{"compound": "Rb3TlI4", "space_group": "R-3m", "method": "r2SCAN+rVV10", "magnetic moment [μB/formula unit]": 0.00}
{"compound": "Cu₆NaRbS₄", "space_group": "P1̄", "method": "r2SCAN meta-GGA", "magnetic moment [μB/formula unit]": 0.00}
{"compound": "tetragonal sodium thioantimonate", "space_group": "P4̄2₁c", "method": "r2SCAN meta-GGA", "magnetic moment [μB/formula unit]": 0.00}
{"compound": "In₂Eu₃P₄", "space_group": "Pnnm", "method": "r2SCAN meta-GGA", "magnetic moment [μB/formula unit]": 21.0}
{"compound": "FeBiSbF8", "space_group": "Cm", "method": "r2SCAN meta-GGA", "remark": "another spin order may be lower", "magnetic moment [μB/formula unit]": 4.00}
{"compound": "LiOsAlH6", "space_group": "R3", "method": "HSE06 hybrid DFT", "magnetic moment [μB/formula unit]": 0.00}
{"compound": "SrHfB₂O₆", "space_group": "R3̄", "method": "r2SCAN+rVV10", "magnetic moment [μB/formula unit]": 0.00}
{"compound": "SrMn3InAl7Te16", "space_group": "P1", "method": "HSE06 hybrid DFT", "remark": "the magnetic order is undecided", "magnetic moment [μB/formula unit]": 5.00}